double perovskite Cs2AgGaBr6 (311) surface
functional: r2SCAN+rVV10
γ_surf: 0.31 J m⁻²

orthorhombic Ba4P2O (111) surface in Cmce, #64
functional: r2SCAN+rVV10
γ_surf: 0.62 J m⁻²

tetragonal RbAgCdTe2 (001) surface in I-4m2, #119
functional: r2SCAN+rVV10
γ_surf: 0.31 J m⁻²

monoclinic B4C (tetraboron carbide) in Cm, #8, (021) facet
functional: r2SCAN meta-GGA
remark: may be polar
γ_surf: 3.40 J m⁻²

monoclinic Ba4PdAu (001) surface in C2/c, #15, d_slab = 9.5 Å
functional: optB88-vdW
remark: doubtful: it includes the strain energy of another functional's geometry
γ_surf: 0.53 J m⁻²

La2In3Sn3 in Pmmm, (010) surface
functional: r2SCAN meta-GGA
γ_surf: 0.76 J m⁻²

Mn2CoSn in Imm2, (103) surface
functional: r2SCAN meta-GGA
γ_surf: 1.12 J m⁻²

Mn16Si15O45(CO3) in P1, (10-1) surface
functional: r2SCAN+U
γ_surf: 0.89 J m⁻²

rhombohedral CdIn4As4Se (11-26) surface in R3m, #160
functional: r2SCAN meta-GGA
γ_surf: 0.72 J m⁻²

orthorhombic Sr2SiO4 (distrontium silicate) in Pnma, #62, (301) facet
functional: r2SCAN meta-GGA
γ_surf: 0.98 J m⁻²

NiAs-type cobalt monoantimonide (11-20) surface, d_slab = 7.6 Å
functional: DFT-LDA
remark: doubtful: it includes the strain energy of another functional's geometry
γ_surf: 1.76 J m⁻²

tetragonal Cd3SeS2 (001) surface in I4/mmm, #139
functional: r2SCAN+rVV10
γ_surf: 0.47 J m⁻²

hexagonal Ti2Be3Ga (11-22) surface in P63/mmc, #194
functional: r2SCAN meta-GGA
γ_surf: 2.26 J m⁻²

hexagonal HfZr (11-20) surface in P-6m2, #187
functional: r2SCAN meta-GGA
γ_surf: 1.99 J m⁻²

monoclinic Mn3Pd7 (110) surface in C2/m, #12
functional: r2SCAN+rVV10
γ_surf: 2.09 J m⁻²

α-trizinc divanadate (110) surface
functional: r2SCAN meta-GGA
γ_surf: 0.78 J m⁻²